Simulation summary

* Sr4Ti4O11 (space group Amm2): r2SCAN+U unit cell volume 484.1 Å³, number of formula units Z 2, volume per atom 12.74 Å³
* ErS (space group Fm-3m): r2SCAN unit cell volume 161.0 Å³, number of formula units Z 4
* LuThTaO6 (lutetium thorium tantalum oxide) (space group Cm, No. 8): r2SCANh volume of the unit cell (18 atoms) 232.6 Å³
* TiV2SiC4 (space group P3m1, No. 156): r2SCAN volume of the unit cell 92.15 Å³, number of atoms in the cell 8
* intermetallic VReFe4 (space group F-43m, No. 216): PBEsol unit-cell volume 271.1 Å³, number of atoms in the cell 24
* Ni8IrAl8Si2 (nickel iridium aluminum silicide) (space group R3m, No. 160): r2SCAN volume of the unit cell (hexagonal axes) 697.1 Å³, number of formula units Z 3, volume per atom 12.23 Å³
* MnFeOS (space group R3m, No. 160): PET-OMat-S (machine-learned potential) cell volume V (hexagonal axes) 172.1 Å³, number of formula units Z 3
* Zr4RuCo (space group I422): MS2 conventional cell volume 229.0 Å³, number of atoms in the cell 12
* ordered Ba0.5Sr0.5PtO3 (space group Pmmn, No. 59): r2SCAN unit-cell volume 261.6 Å³, number of atoms in the cell 20
* Al4SiC4 (space group P63mc): PET-OMat-S (machine-learned potential) unit cell volume (18 atoms) 205.1 Å³
* Ba2Zn (space group C2/m): WC unit cell volume (6 atoms) 215.7 Å³
* In2Ga2P3As (space group P3m1, No. 156): PET-OMAD-S (machine-learned potential) unit-cell volume 187.2 Å³, number of formula units Z 1